DFT results

| Formula | Space group | Theory | Result |
|---|---|---|---|
| silver subfluoride (Ag2F) | P-3m1 | DFT (PBE) | unit cell volume 47.50 Å³; number of formula units Z 1 |
| CsCoSe2 | Immm | r2SCAN+rVV10 | unit cell volume 487.4 Å³; number of atoms in the cell 16 |
| Cd2Hg2SeS2Te | Pm | PET-MAD-S 1.6 (machine-learned potential) | unit cell volume (8 atoms) 230.6 Å³ |
| Ca1 La2 Mg1 | Pmm2, #25 | PET-OMat-S (machine-learned potential) | unit cell volume 136.5 Å³; number of formula units Z 1 |
| Pt1 Ru9 | P-6m2, #187 | r2SCAN meta-GGA | unit cell volume 137.4 Å³; number of atoms in the cell 10 |
| Bi-2212 (Bi2Sr2CaCu2O8) | I4/mmm, #139 | DFT-LDA | unit cell volume 406.1 Å³; number of formula units Z 2 |
| beta-tin Ge | I41/amd | MACE-MPA-0 (machine-learned potential) | unit cell volume (4 atoms) 78.51 Å³; volume per atom 19.63 Å³ |
| Ba6 K2 Pt3 | P-3m1, #164 | r2SCAN+rVV10 | unit cell volume 543.0 Å³; number of atoms in the cell 11 |
| Sr2EuSbO6 | P21/c | r2SCAN meta-GGA | unit cell volume (Z = 2) 288.4 Å³; volume per atom 14.42 Å³ |
| Ge1 Lu1 Nb1 | P4/nmm, #129 | r2SCAN meta-GGA | unit cell volume (6 atoms) 121.0 Å³ |
| Al2 In1 O8 Sc1 Zn2 | Pm, #6 | SevenNet-l3i5 (machine-learned potential) | unit cell volume (Z = 1) 159.3 Å³ |
| As1 Na2 O10 P1 Te2 | P1, #1 | MACE-MPA-0 (machine-learned potential) | unit cell volume 237.5 Å³; number of formula units Z 1 |
| Fe1 Hf1 Ni1 O5 | P2_1/c, #14 | r2SCAN+U | unit cell volume (64 atoms) 702.7 Å³ |
| Co1 Ge1 Ni1 Si1 | P2_1/m, #11 | DFT (PBE) | unit cell volume (Z = 2) 101.8 Å³ |
| SnMo2Se4Te2 | P3m1 | rev-vdW-DF2 | unit cell volume (Z = 1) 219.1 Å³; volume per atom 24.35 Å³ |
| Ca1 S1 Se1 Zn1 | P3m1, #156 | PET-MAD-S 1.6+D3(BJ) (machine-learned potential) | unit cell volume 209.5 Å³; number of atoms in the cell 8; volume per atom 26.19 Å³ |